First-principles data

tetragonal La₃Ga₂Al (space group P4/mmm) / r²SCAN / La 5d PDOS at E_F (states/eV/La atom): 0.42 / La 4f PDOS at E_F (states/eV/La atom): 0.056 / Ga 4s PDOS at E_F (states/eV/Ga atom): 0.031 / Ga 4p PDOS at E_F (states/eV/Ga atom): 0.21 / Al 3p PDOS at E_F (states/eV/Al atom): 0.17
rhombohedral Nb₃Mo₃SnSi (space group R3) / r²SCAN / Nb 4d PDOS at E_F (states/eV/Nb atom): 0.38 / Mo 4d PDOS at E_F (states/eV/Mo atom): 0.53 / Sn 5s PDOS at E_F (states/eV/Sn atom): 0.011 / Sn 5p PDOS at E_F (states/eV/Sn atom): 0.064 / Si 3p PDOS at E_F (states/eV/Si atom): 0.085
tetragonal SrPd₂SnAs (space group P4/nmm) / r²SCAN / Sr 4d PDOS at E_F (states/eV/Sr atom): 0.34 / Pd 4d PDOS at E_F (states/eV/Pd atom): 0.30 / Sn 5s PDOS at E_F (states/eV/Sn atom): 0.054 / Sn 5p PDOS at E_F (states/eV/Sn atom): 0.65 / As 4s PDOS at E_F (states/eV/As atom): 0.063 / As 4p PDOS at E_F (states/eV/As atom): 0.46
tetragonal BaMgAu₂Al (space group I-4m2) / r²SCAN / Ba 5d PDOS at E_F (states/eV/Ba atom): 0.59 / Au 5d PDOS at E_F (states/eV/Au atom): 0.080 / Al 3p PDOS at E_F (states/eV/Al atom): 0.87
Eu3Ni6Si2 (space group Im-3m) / r²SCAN / Eu 5d PDOS at E_F (states/eV/Eu atom): 0.35 / Eu 4f PDOS at E_F (states/eV/Eu atom): 0.76 / Ni 3d PDOS at E_F (states/eV/Ni atom): 0.34 / Si 3p PDOS at E_F (states/eV/Si atom): 0.45
hexagonal Co₂Ta₉S₆ (space group P-62m) / r²SCAN / Co 3d PDOS at E_F (states/eV/Co atom): 0.57 / Ta 5d PDOS at E_F (states/eV/Ta atom): 0.49 / S 3p PDOS at E_F (states/eV/S atom): 0.064
orthorhombic Sc₂Pt (space group Pnma) / r²SCAN / Sc 3d PDOS at E_F (states/eV/Sc atom): 1.03 / Pt 5d PDOS at E_F (states/eV/Pt atom): 0.11
HfZr2TiN (space group P4/mmm) / r²SCAN / Hf 5d PDOS at E_F (states/eV/Hf atom): 0.40 / Zr 4d PDOS at E_F (states/eV/Zr atom): 0.43 / Ti 3d PDOS at E_F (states/eV/Ti atom): 1.02 / N 2p PDOS at E_F (states/eV/N atom): 0.026
cubic LaYNi₄ (space group F-43m) / r²SCAN / La 5d PDOS at E_F (states/eV/La atom): 0.30 / La 4f PDOS at E_F (states/eV/La atom): 0.052 / Y 4d PDOS at E_F (states/eV/Y atom): 0.32 / Ni 3d PDOS at E_F (states/eV/Ni atom): 0.31
orthorhombic Rh₂Cu₃Zn₃ (space group Pmmm) / r²SCAN / Rh 4d PDOS at E_F (states/eV/Rh atom): 0.49 / Cu 3d PDOS at E_F (states/eV/Cu atom): 0.068 / Zn 3d PDOS at E_F (states/eV/Zn atom): 0.007
Sc5Zr4N10 (space group C2/m) / r²SCAN / Sc 3d PDOS at E_F (states/eV/Sc atom): 0.16 / Zr 4d PDOS at E_F (states/eV/Zr atom): 0.25 / N 2p PDOS at E_F (states/eV/N atom): 0.043
tetragonal Pd₂ZnIn (space group P4/mmm) / r²SCAN / Pd 4d PDOS at E_F (states/eV/Pd atom): 0.27 / Zn 3d PDOS at E_F (states/eV/Zn atom): 0.008 / In 5s PDOS at E_F (states/eV/In atom): 0.086 / In 5p PDOS at E_F (states/eV/In atom): 0.38
trigonal Ra₂SrN₂ (space group P-3m1) / r2SCAN+rVV10 / Ra 6d PDOS at E_F (states/eV/Ra atom): 0.017 / Sr 4d PDOS at E_F (states/eV/Sr atom): 0.013 / N 2p PDOS at E_F (states/eV/N atom): 0.11
trigonal Ba₂Mg₁₂Ga₇ (space group P-3) / r²SCAN / Ba 5d PDOS at E_F (states/eV/Ba atom): 0.55 / Ga 4s PDOS at E_F (states/eV/Ga atom): 0.035 / Ga 4p PDOS at E_F (states/eV/Ga atom): 0.94
tetragonal Y₅Co₂Zn (space group I4/mcm) / r²SCAN / Y 4d PDOS at E_F (states/eV/Y atom): 0.83 / Co 3d PDOS at E_F (states/eV/Co atom): 0.40 / Zn 3d PDOS at E_F (states/eV/Zn atom): 0.012
La4AuSe2S (space group P2/m) / r2SCAN+rVV10 / La 5d PDOS at E_F (states/eV/La atom): 1.10 / La 4f PDOS at E_F (states/eV/La atom): 0.15 / Au 5d PDOS at E_F (states/eV/Au atom): 0.067 / Se 4p PDOS at E_F (states/eV/Se atom): 0.13 / S 3p PDOS at E_F (states/eV/S atom): 0.054
tetragonal Ca₃ZrZn₄ (space group P4/mmm) / r²SCAN / Ca 3d PDOS at E_F (states/eV/Ca atom): 0.55 / Zr 4d PDOS at E_F (states/eV/Zr atom): 0.99 / Zn 3d PDOS at E_F (states/eV/Zn atom): 0.007
tetragonal Co₂MnIn (space group P4/mmm) / r²SCAN / Co 3d PDOS at E_F (states/eV/Co atom): 0.75 / Mn 3d PDOS at E_F (states/eV/Mn atom): 0.40 / In 5s PDOS at E_F (states/eV/In atom): 0.006 / In 5p PDOS at E_F (states/eV/In atom): 0.16
orthorhombic Zr₂CoSi (space group Amm2) / r²SCAN / Zr 4d PDOS at E_F (states/eV/Zr atom): 0.84 / Co 3d PDOS at E_F (states/eV/Co atom): 0.57 / Si 3p PDOS at E_F (states/eV/Si atom): 0.16
tetragonal CaCrCuAs₂ (space group I-4m2) / r²SCAN / Ca 3d PDOS at E_F (states/eV/Ca atom): 0.23 / Cr 3d PDOS at E_F (states/eV/Cr atom): 0.79 / Cu 3d PDOS at E_F (states/eV/Cu atom): 0.15 / As 4s PDOS at E_F (states/eV/As atom): 0.030 / As 4p PDOS at E_F (states/eV/As atom): 0.35
trigonal CoAu₃Al₆ (space group P3m1) / r²SCAN / Co 3d PDOS at E_F (states/eV/Co atom): 0.31 / Au 5d PDOS at E_F (states/eV/Au atom): 0.047 / Al 3p PDOS at E_F (states/eV/Al atom): 0.16
tetragonal SrMgNiGe₂ (space group I-4m2) / r²SCAN / Sr 4d PDOS at E_F (states/eV/Sr atom): 0.31 / Ni 3d PDOS at E_F (states/eV/Ni atom): 0.86 / Ge 4s PDOS at E_F (states/eV/Ge atom): 0.033 / Ge 4p PDOS at E_F (states/eV/Ge atom): 0.43
orthorhombic CaPd₃Au (space group Imma) / r²SCAN / Ca 3d PDOS at E_F (states/eV/Ca atom): 0.11 / Pd 4d PDOS at E_F (states/eV/Pd atom): 0.49 / Au 5d PDOS at E_F (states/eV/Au atom): 0.079
hexagonal SrCaSn (space group P6₃/mmc) / r²SCAN / Sr 4d PDOS at E_F (states/eV/Sr atom): 0.13 / Ca 3d PDOS at E_F (states/eV/Ca atom): 0.045 / Sn 5s PDOS at E_F (states/eV/Sn atom): 0.001 / Sn 5p PDOS at E_F (states/eV/Sn atom): 0.043
orthorhombic BaMg₄Au (space group Pmma) / r²SCAN / Ba 5d PDOS at E_F (states/eV/Ba atom): 1.27 / Au 5d PDOS at E_F (states/eV/Au atom): 0.046
orthorhombic Ti₂TaRh₅ (space group Pbam) / r²SCAN / Ti 3d PDOS at E_F (states/eV/Ti atom): 0.30 / Ta 5d PDOS at E_F (states/eV/Ta atom): 0.35 / Rh 4d PDOS at E_F (states/eV/Rh atom): 0.24
tetragonal Y₂AgSi₂ (space group P4/mbm) / r²SCAN / Y 4d PDOS at E_F (states/eV/Y atom): 0.79 / Ag 4d PDOS at E_F (states/eV/Ag atom): 0.091 / Si 3p PDOS at E_F (states/eV/Si atom): 0.23
tetragonal MgFeRh₂ (space group P4/mmm) / r²SCAN / Fe 3d PDOS at E_F (states/eV/Fe atom): 0.17 / Rh 4d PDOS at E_F (states/eV/Rh atom): 0.27
orthorhombic Ca₃Ir₄Ge₄ (space group Immm) / r²SCAN / Ca 3d PDOS at E_F (states/eV/Ca atom): 0.21 / Ir 5d PDOS at E_F (states/eV/Ir atom): 0.40 / Ge 4s PDOS at E_F (states/eV/Ge atom): 0.032 / Ge 4p PDOS at E_F (states/eV/Ge atom): 0.38
tetragonal Ca₂YSn₉ (space group P4/mmm) / r²SCAN / Ca 3d PDOS at E_F (states/eV/Ca atom): 0.23 / Y 4d PDOS at E_F (states/eV/Y atom): 0.46 / Sn 5s PDOS at E_F (states/eV/Sn atom): 0.061 / Sn 5p PDOS at E_F (states/eV/Sn atom): 0.32
monoclinic Hf₂Ni (space group C2/m) / r²SCAN / Hf 5d PDOS at E_F (states/eV/Hf atom): 0.85 / Ni 3d PDOS at E_F (states/eV/Ni atom): 0.39
Co8Pt3 (space group C2/m) / r²SCAN / Co 3d PDOS at E_F (states/eV/Co atom): 0.86 / Pt 5d PDOS at E_F (states/eV/Pt atom): 0.30